Simulation summary

HSE06 predicts that HfPt₇ [Fm-3m, no. 225] has a cell volume of 499.8 Å³, a number of atoms in the cell of 32 and a volume per atom of 15.62 Å³.
LDA gives Ti₃W₅ [Im-3m, no. 229] a volume of the conventional unit cell (Z = 2) of 243.0 Å³ and a volume per atom of 15.18 Å³.
r2SCAN+rVV10 gives yttrium trifluoride (YF₃) [P-3c1, no. 165] a volume of the conventional unit cell of 272.4 Å³ and a number of atoms in the cell of 24.
r2SCAN predicts that Zr₅Fe₄Rh [P4/mmm, no. 123] has a unit cell volume of 168.3 Å³ and a number of formula units Z of 1.
PBEsol predicts that Sc₃Cu [Immm, no. 71] has a cell volume V of 160.2 Å³, a number of formula units Z of 2 and a volume per atom of 20.02 Å³.
r2SCAN predicts that BaSi [Cmcm] has a volume of the conventional unit cell of 255.3 Å³, a number of formula units Z of 4 and a volume per atom of 31.91 Å³.
r2SCAN gives Ti2TaN [R-3m] a cell volume V (hexagonal axes, 12 atoms) of 165.2 Å³.
r2SCAN+U+rVV10 gives Ba₂VO₄ [I4/mmm, no. 139] a unit cell volume (14 atoms) of 209.7 Å³.
r2SCAN-L predicts that Al₅N₄As [I-4m2, no. 119] has a cell volume (Z = 2) of 244.6 Å³.
HSE06 predicts that fluorite-type PtGa₂ has a unit cell volume (Z = 4) of 210.2 Å³.
r2SCAN predicts that Li2CdSn [F-43m] has a volume of the conventional unit cell (Z = 4) of 309.9 Å³.
r2SCAN predicts that BaCa₃Os₆Si₆ [P4mm, no. 99] has a volume of the unit cell of 315.5 Å³, a number of formula units Z of 1 and a volume per atom of 19.72 Å³.
rev-vdW-DF2 predicts that Ga₂Bi₂S₅ [P-3m1, no. 164] has a unit cell volume of 203.0 Å³ and a number of formula units Z of 1.
PBEsol predicts that B3GaSb4 [P3m1] has a unit cell volume (8 atoms) of 160.4 Å³.
MS2 gives Tl₄Ta₂S₁₁ [P-1, no. 2] a unit cell volume (34 atoms) of 899.0 Å³ and a volume per atom of 26.44 Å³.
PET-OMat-S (machine-learned potential) predicts that AgLi₈ [I4/mmm, no. 139] has a unit cell volume (18 atoms) of 332.3 Å³ and a volume per atom of 18.46 Å³.